Simulation summary

Au1 Cu6 Zn2 (No. 12) was studied in DFT (r2SCAN), where its mean atomic volume equals 13 A^3/atom.
Within GAM, Al1 Mg1 Zn1 (No. 216) is found to have a mean atomic volume of 20 A^3/atom.
In1 Mg8 Zn2 (No. 12) was studied in DFT (r2SCAN), where its mean atomic volume equals 22 A^3/atom.
Within DFT (r2SCAN), Ba1 Cu2 N1 Si2 (No. 69) is found to have a mean atomic volume of 17 A^3/atom.
Zr3Cu2NiGa3 (P-62m) was studied in hybrid DFT (HSE06), where its mean atomic volume equals 16 A^3/atom.
Al3 Nb2 Ni1 (No. 166) was studied in hybrid DFT (HSE06), where its mean atomic volume equals 15 A^3/atom.
Within DFT (r2SCAN), Si3 Y2 Zn1 (No. 44) is found to have a mean atomic volume of 19 A^3/atom.
VSbF8 (P21) was studied in r2SCAN+rVV10, where its mean atomic volume equals 14 A^3/atom.